First-principles data

1. MgCoS2 (space group I-42d): r2SCAN meta-GGA net moment per formula unit 0.00 μB